Computed values

## Fe3Pt12Al (P4/mmm, tetragonal)
GGA-PBEsol results
remark: not the ground state
unit cell volume (Z = 1): 230.6 Å³